Simulation summary

Ga3 Sr2 Zn6 (space group P-62m) / r2SCAN meta-GGA / unit cell volume 221.7 Å³ / number of formula units Z 1 / volume per atom 20.15 Å³